r2SCAN gives Al2AuCaPt (space group #129) an interband imaginary permittivity ε″ at 3 eV of 4.5 and an interband imaginary permittivity ε″ at 5 eV of 6.2. r2SCAN predicts that CaGa2Rh2 (space group #139) has an interband imaginary permittivity ε″ at 3 eV of 9.7 and an interband imaginary permittivity ε″ at 5 eV of 4.8. r2SCAN predicts that CuSSb (space group #31) has an interband imaginary permittivity ε″ at 0.5 eV of 19, an interband imaginary permittivity ε″ at 0.75 eV of 20, an interband imaginary permittivity ε″ at 1 eV of 30, an interband imaginary permittivity ε″ at 1.25 eV of 29, an interband imaginary permittivity ε″ at 1.5 eV of 22 and an interband imaginary permittivity ε″ at 2 eV of 17. r2SCAN predicts that La5Ag4Au (space group P4/mmm) has an interband imaginary permittivity ε″ at 3 eV of 6.3 and an interband imaginary permittivity ε″ at 5 eV of 6.4. r2SCAN gives AlBaMgSr (space group #216) an interband imaginary permittivity ε″ at 0.5 eV of 26, an interband imaginary permittivity ε″ at 0.75 eV of 40, an interband imaginary permittivity ε″ at 1 eV of 19, an interband imaginary permittivity ε″ at 1.25 eV of 18, an interband imaginary permittivity ε″ at 1.5 eV of 18 and an interband imaginary permittivity ε″ at 2 eV of 20. r2SCAN predicts that CSScZr (space group #187) has an interband imaginary permittivity ε″ at 3 eV of 10 and an interband imaginary permittivity ε″ at 5 eV of 8.2. r2SCAN predicts that Sc2Zn5Zr (space group #139) has an interband imaginary permittivity ε″ at 0.5 eV of 54, an interband imaginary permittivity ε″ at 0.75 eV of 50, an interband imaginary permittivity ε″ at 1 eV of 31, an interband imaginary permittivity ε″ at 1.25 eV of 27, an interband imaginary permittivity ε″ at 1.5 eV of 23 and an interband imaginary permittivity ε″ at 2 eV of 20. r2SCAN gives Rh6Zn5Sb (space group Immm) an interband imaginary permittivity ε″ at 0.5 eV of 22, an interband imaginary permittivity ε″ at 0.75 eV of 20, an interband imaginary permittivity ε″ at 1 eV of 18, an interband imaginary permittivity ε″ at 1.25 eV of 17, an interband imaginary permittivity ε″ at 1.5 eV of 19 and an interband imaginary permittivity ε″ at 2 eV of 18. r2SCAN gives CaNPRu2 (space group #63) an interband imaginary permittivity ε″ at 3 eV of 13 and an interband imaginary permittivity ε″ at 5 eV of 5.1. r2SCAN predicts that La2PdPt (space group #38) has an interband imaginary permittivity ε″ at 3 eV of 14 and an interband imaginary permittivity ε″ at 5 eV of 8.0. r2SCAN predicts that B4Nd2Ni5 (space group #12) has an interband imaginary permittivity ε″ at 0.5 eV of 45, an interband imaginary permittivity ε″ at 0.75 eV of 39, an interband imaginary permittivity ε″ at 1 eV of 32, an interband imaginary permittivity ε″ at 1.25 eV of 31, an interband imaginary permittivity ε″ at 1.5 eV of 25 and an interband imaginary permittivity ε″ at 2 eV of 16. r2SCAN predicts that Ge4La2PtRu3 (space group #115) has an interband imaginary permittivity ε″ at 3 eV of 12 and an interband imaginary permittivity ε″ at 5 eV of 10. r2SCAN gives BeZr (space group #63) an interband imaginary permittivity ε″ at 3 eV of 10 and an interband imaginary permittivity ε″ at 5 eV of 8.6. r2SCAN gives B2GaRh5Zn2 (space group #127) an interband imaginary permittivity ε″ at 0.5 eV of 62, an interband imaginary permittivity ε″ at 0.75 eV of 39, an interband imaginary permittivity ε″ at 1 eV of 28, an interband imaginary permittivity ε″ at 1.25 eV of 20, an interband imaginary permittivity ε″ at 1.5 eV of 16 and an interband imaginary permittivity ε″ at 2 eV of 16. r2SCAN predicts that La2RhZn7 (space group #115) has an interband imaginary permittivity ε″ at 0.5 eV of 98, an interband imaginary permittivity ε″ at 0.75 eV of 60, an interband imaginary permittivity ε″ at 1 eV of 40, an interband imaginary permittivity ε″ at 1.25 eV of 33, an interband imaginary permittivity ε″ at 1.5 eV of 21 and an interband imaginary permittivity ε″ at 2 eV of 14. r2SCAN gives As4PS3Sc8 (space group #166) an interband imaginary permittivity ε″ at 3 eV of 9.5 and an interband imaginary permittivity ε″ at 5 eV of 8.6. r2SCAN gives Co2RuZr3 (space group #123) an interband imaginary permittivity ε″ at 0.5 eV of 46, an interband imaginary permittivity ε″ at 0.75 eV of 25, an interband imaginary permittivity ε″ at 1 eV of 21, an interband imaginary permittivity ε″ at 1.25 eV of 19, an interband imaginary permittivity ε″ at 1.5 eV of 18 and an interband imaginary permittivity ε″ at 2 eV of 19. r2SCAN predicts that Au5Cu2Sr4 (space group #10) has an interband imaginary permittivity ε″ at 0.5 eV of 69, an interband imaginary permittivity ε″ at 0.75 eV of 26, an interband imaginary permittivity ε″ at 1 eV of 18, an interband imaginary permittivity ε″ at 1.25 eV of 15, an interband imaginary permittivity ε″ at 1.5 eV of 15 and an interband imaginary permittivity ε″ at 2 eV of 12. r2SCAN predicts that Ag6Mg5 (space group #71) has an interband imaginary permittivity ε″ at 0.5 eV of 109, an interband imaginary permittivity ε″ at 0.75 eV of 68, an interband imaginary permittivity ε″ at 1 eV of 35, an interband imaginary permittivity ε″ at 1.25 eV of 24, an interband imaginary permittivity ε″ at 1.5 eV of 18 and an interband imaginary permittivity ε″ at 2 eV of 11. r2SCAN gives ZnZr (space group #62) an interband imaginary permittivity ε″ at 0.5 eV of 76, an interband imaginary permittivity ε″ at 0.75 eV of 46, an interband imaginary permittivity ε″ at 1 eV of 27, an interband imaginary permittivity ε″ at 1.25 eV of 26, an interband imaginary permittivity ε″ at 1.5 eV of 27 and an interband imaginary permittivity ε″ at 2 eV of 21. r2SCAN predicts that Au3Ir3La8Rh (space group #166) has an interband imaginary permittivity ε″ at 0.5 eV of 69, an interband imaginary permittivity ε″ at 0.75 eV of 30, an interband imaginary permittivity ε″ at 1 eV of 25, an interband imaginary permittivity ε″ at 1.25 eV of 25, an interband imaginary permittivity ε″ at 1.5 eV of 25 and an interband imaginary permittivity ε″ at 2 eV of 13. r2SCAN gives AgAl3La2 (space group #69) an interband imaginary permittivity ε″ at 0.5 eV of 49, an interband imaginary permittivity ε″ at 0.75 eV of 32, an interband imaginary permittivity ε″ at 1 eV of 28, an interband imaginary permittivity ε″ at 1.25 eV of 25, an interband imaginary permittivity ε″ at 1.5 eV of 17 and an interband imaginary permittivity ε″ at 2 eV of 16. r2SCAN gives AgAu5Ge (space group #123) an interband imaginary permittivity ε″ at 3 eV of 7.5 and an interband imaginary permittivity ε″ at 5 eV of 4.5. r2SCAN gives CaPd9Sr2 (space group #166) an interband imaginary permittivity ε″ at 3 eV of 9.5 and an interband imaginary permittivity ε″ at 5 eV of 5.1. r2SCAN predicts that CNSZr3 (space group #164) has an interband imaginary permittivity ε″ at 0.5 eV of 69, an interband imaginary permittivity ε″ at 0.75 eV of 47, an interband imaginary permittivity ε″ at 1 eV of 41, an interband imaginary permittivity ε″ at 1.25 eV of 39, an interband imaginary permittivity ε″ at 1.5 eV of 31 and an interband imaginary permittivity ε″ at 2 eV of 15. r2SCAN gives LaMg3In2 (space group Immm) an interband imaginary permittivity ε″ at 3 eV of 12 and an interband imaginary permittivity ε″ at 5 eV of 4.2. r2SCAN gives RhSnTi (space group #194) an interband imaginary permittivity ε″ at 0.5 eV of 47, an interband imaginary permittivity ε″ at 0.75 eV of 27, an interband imaginary permittivity ε″ at 1 eV of 36, an interband imaginary permittivity ε″ at 1.25 eV of 23, an interband imaginary permittivity ε″ at 1.5 eV of 20 and an interband imaginary permittivity ε″ at 2 eV of 16. r2SCAN gives BaPdIn2Sn (space group I4mm) an interband imaginary permittivity ε″ at 0.5 eV of 27, an interband imaginary permittivity ε″ at 0.75 eV of 17, an interband imaginary permittivity ε″ at 1 eV of 18, an interband imaginary permittivity ε″ at 1.25 eV of 19, an interband imaginary permittivity ε″ at 1.5 eV of 20 and an interband imaginary permittivity ε″ at 2 eV of 21. r2SCAN gives Cu4La3O2P4 (space group #139) an interband imaginary permittivity ε″ at 0.5 eV of 13, an interband imaginary permittivity ε″ at 0.75 eV of 4.7, an interband imaginary permittivity ε″ at 1 eV of 5.2, an interband imaginary permittivity ε″ at 1.25 eV of 8.7, an interband imaginary permittivity ε″ at 1.5 eV of 5.8 and an interband imaginary permittivity ε″ at 2 eV of 4.1. r2SCAN gives Ba2Zn3Al2 (space group C2/m) an interband imaginary permittivity ε″ at 0.5 eV of 77, an interband imaginary permittivity ε″ at 0.75 eV of 44, an interband imaginary permittivity ε″ at 1 eV of 32, an interband imaginary permittivity ε″ at 1.25 eV of 26, an interband imaginary permittivity ε″ at 1.5 eV of 24 and an interband imaginary permittivity ε″ at 2 eV of 18. r2SCAN gives Ca3Ga4Ge2 (space group C2/m) an interband imaginary permittivity ε″ at 0.5 eV of 12, an interband imaginary permittivity ε″ at 0.75 eV of 11, an interband imaginary permittivity ε″ at 1 eV of 11, an interband imaginary permittivity ε″ at 1.25 eV of 11, an interband imaginary permittivity ε″ at 1.5 eV of 11 and an interband imaginary permittivity ε″ at 2 eV of 17. r²SCAN+rVV10 gives La3SSe2 (space group #139) an interband imaginary permittivity ε″ at 0.5 eV of 17, an interband imaginary permittivity ε″ at 0.75 eV of 7.7, an interband imaginary permittivity ε″ at 1 eV of 4.1, an interband imaginary permittivity ε″ at 1.25 eV of 2.6, an interband imaginary permittivity ε″ at 1.5 eV of 2.3 and an interband imaginary permittivity ε″ at 2 eV of 1.9.